{"compound": "Ca2AsH", "space_group": "Cmcm, orthorhombic", "system": "Sc replacing Ca (12-fold site), 1/16 substitution", "method": "r2SCAN", "substitution energy [eV]": 0.63}